DFT results

Within r²SCAN, GaZn2CoCa in P4/mmm is found to have a hull distance of 149 meV atom⁻¹, an atomization energy per atom of 2.69 eV per atom, an electronic density of states at the Fermi level N(EF) of 0.35 per eV per atom, a γ_bare of 4.10 mJ/(mol K²) and a density of 5.30 g/cm^3.
Ni4LaB in P6/mmm was studied in r²SCAN, where its CV,m at 50 K equals 33.6 J/(mol K), its CV,m at 100 K equals 81.0 J/(mol K), its CV,m at 200 K equals 118.2 J/(mol K), its CV,m at 298 K equals 132.6 J/(mol K), its CV,m at 600 K equals 144.6 J/(mol K) and its CV,m at 1000 K equals 147.6 J/(mol K).
Within r²SCAN, PtBaAsO6 in P312 is found to have a S_vib(50 K) of 18.9 J/(mol K), a S_vib(100 K) of 54.9 J/(mol K), a S_vib(200 K) of 125.1 J/(mol K), a S_vib(298 K) of 185.4 J/(mol K), a S_vib(600 K) of 318.6 J/(mol K) and a S_vib(1000 K) of 427.5 J/(mol K).
Pd7CuAu4 in P-1 was studied in r²SCAN, where its hull distance equals 18 meV atom⁻¹, its atomization energy per atom equals 3.93 eV per atom, its electronic density of states at the Fermi level N(EF) equals 0.84 per eV per atom, its γ_bare equals 23.8 mJ/(mol K²), its density equals 14.21 g/cm^3 and its heat of formation with spin-orbit effects included equals -0.086 eV per atom.